Calculated properties

NaZn$_{2}$GaTe$_{4}$ in No. 121, temperature: 300, bands: hse06, carriers: holes, doping: 19 by phonons at Γ and the response to a field (r²SCAN) -> DC dielectric constant specified in the AMSET settings 10.2, polar phonon effective energy ħω_eff 22 meV